Task: estimate the DFT (r2SCAN) result for BBe2F2NaO3 [P6_3, hexagonal].
Answer: magnetic moment per atom 0.00 μ_B/atom

Task: estimate the DFT (r2SCAN) result for cuprostibite (dicopper antimonide).
Answer: magnetic moment per atom 0.00 μ_B/atom

Task: estimate the r2SCAN+rVV10 result for rubidium hexachlorostannate [Fm-3m, cubic].
Answer: magnetic moment per atom 0.00 μ_B/atom

Task: estimate the hybrid DFT (HSE06) result for chalcopyrite lithium gallium telluride.
Answer: magnetic moment per atom 0.00 μ_B/atom

Task: estimate the r2SCAN+rVV10 result for Rb2Se3 [Cmc2_1, orthorhombic].
Answer: magnetic moment per atom 0.00 μ_B/atom

Q: What does DFT (PBEsol) give for BaGaGe [P3m1, trigonal]?
A: The magnetic moment per atom is 0.00 μ_B/atom.

Q: What does DFT (PBE) give for C15 LaRu2 [Fd-3m, cubic]?
A: The magnetic moment per atom is 0.00 μ_B/atom.

Task: estimate the DFT (r2SCAN) result for La2LiO6V [P2_1/c, monoclinic].
Answer: magnetic moment per atom 0.00 μ_B/atom

Task: estimate the r2SCAN+U+rVV10 result for Br2ClV [C2/m, monoclinic].
Answer: magnetic moment per atom 0.00 μ_B/atom

Task: estimate the DFT (PBEsol) result for Y2CuSi3 [Imm2].
Answer: magnetic moment per atom 0.00 μ_B/atom

Q: What does DFT (r2SCAN) give for Mn4Ni4PtSn [R-3m, rhombohedral]?
A: The magnetic moment per atom is 0.00 μ_B/atom.

Q: What does r2SCAN+rVV10 give for AgK3O2 [R-3c, rhombohedral]?
A: The magnetic moment per atom is 0.00 μ_B/atom.